InLuBa₂O₅ [Cm] by PBEsol => unit-cell volume 307.6 Å³, number of atoms in the cell 18